Simulation summary

Within r2SCAN+rVV10, MgY3LiAs4 in No. 160 is found to have a phonon mean free path at 50% cumulative lattice thermal conductivity at room temperature (BTE, r2SCAN) of 41.3 nm and a r2SCAN BTE 4ph share of heat-carrying phonon scattering at room temperature of 8.3 %.
Cs2MnTe2 in Ibam was studied in r2SCAN, where its phonon mean free path at 50% cumulative lattice thermal conductivity at room temperature (BTE, r2SCAN) equals 13.7 nm and its r2SCAN BTE 4ph share of heat-carrying phonon scattering at room temperature equals 13.1 %.
Sc4Ga2O in I4/mmm was studied in r2SCAN, where its phonon mean free path at 50% cumulative lattice thermal conductivity at room temperature (BTE, r2SCAN) equals 20.7 nm and its r2SCAN BTE 4ph share of heat-carrying phonon scattering at room temperature equals 14.4 %.